Computed values

Task: estimate the r²SCAN result for CuZn$_{2}$In in P2$_{1}$/m, monoclinic.
Answer: elastic constant C$_{11}$ 127 GPa, elastic constant C$_{12}$ 63.7 GPa, elastic constant C$_{13}$ 65.2 GPa, elastic constant C$_{22}$ 110 GPa, elastic constant C$_{23}$ 51.2 GPa and elastic constant C$_{33}$ 138 GPa

Q: What does r²SCAN give for UAm6O12 in R-3?
A: The elastic constant C$_{15}$ is 1.2 GPa.

Task: estimate the r²SCAN result for MnTa4C2S4 in P2/m.
Answer: elastic constant C$_{46}$ -8.3 GPa

Q: What does r²SCAN give for BaAu10Bi in Pmmm?
A: The elastic constant C$_{11}$ is 171 GPa, the elastic constant C$_{12}$ is 92.0 GPa, the elastic constant C$_{13}$ is 86.6 GPa, the elastic constant C$_{22}$ is 140 GPa, the elastic constant C$_{23}$ is 82.2 GPa and the elastic constant C$_{33}$ is 131 GPa.